compound & space group & case & method & result \\
\hline
GeSi2 & P-3m1 & under 1.5 GPa pressure & ωB97X & computed smallest direct gap 6.242 eV \\
RbH2PO3 & P21/c & nitrogen-on-oxygen substitution (NO), Wyckoff 4e, x = 0.33, y = 0.13, z = 0.76, equilibrated with the competing phases the compound would decompose into & r2SCAN with HSE06 band edges & formation energy with Fermi level in mid gap 1.77 eV \\
IrTlH2Cl8 & P-1 & - & r2SCAN+SOC & valence spin splitting 0.00 meV; valence spin splitting coefficient α 0.00 eV Å; conduction spin splitting 0.00 meV; conduction spin splitting coefficient α 0.00 eV Å \\
BiNaF4 & I41/amd & with the lattice vectors of AgBiF4 & HSE06 hybrid DFT & computed smallest direct gap 6.194 eV \\
TlK4Cl5 & I4/m & - & r2SCAN+rVV10 & elastic constant (C16) 8.8 GPa \\
NiSbO4 & I41md & - & r2SCAN+U & magnetisation 0.18 T; spin polarisation at Fermi level 100 % \\
GaNi3Sc3 & Cmcm & - & r2SCAN meta-GGA & electrons per atom (filled shells, Sc 3d) 1.9; band centre from the Fermi level (filled shells, Sc 3d) -2.06 eV; electrons per atom (filled shells, Ni 3d) 8.9; band centre from the Fermi level (filled shells, Ni 3d) -2.31 eV; electrons per atom (filled shells, Ga 4s) 1.3; band centre from the Fermi level (filled shells, Ga 4s) -7.25 eV \\
MgSe2 & Pnnm & - & r2SCAN meta-GGA & volume 23.1 Å³ per atom \\